DFT results

In$_2$Ga$_7$Sn (Cmmm, No. 65) by r2SCAN -> conventional cell volume (20 atoms) 439.8 Å³, volume per atom 21.99 Å³
Li$_2$GeVO$_5$ (P4/nmm, No. 129) by PBEsol -> conventional cell volume (18 atoms) 190.8 Å³, volume per atom 10.60 Å³
CaRh$_2$B$_2$N (I4/mmm, No. 139) by r2SCAN -> conventional cell volume 144.4 Å³, number of atoms in the cell 12
BaPbHf$_2$O$_6$ (P4/mmm, No. 123) by MACE-MPA-0+D3(BJ) (machine-learned potential) -> conventional cell volume 144.1 Å³, number of atoms in the cell 10
Sn$_7$GeAs$_8$Se$_8$ (P2, No. 3) by r²SCAN+D3(BJ) -> conventional cell volume (24 atoms) 692.5 Å³
B2 NiGa (Pm$\bar{3}$m, No. 221) by SCAN -> conventional cell volume 23.58 Å³, number of formula units Z 1, volume per atom 11.79 Å³
HfZrN2I2 (Pmm2) by r²SCAN+D4 -> conventional cell volume 146.3 Å³, number of formula units Z 1, volume per atom 24.38 Å³
Ag (Fm-3m) by r2SCAN -> conventional cell volume 69.21 Å³, number of atoms in the cell 4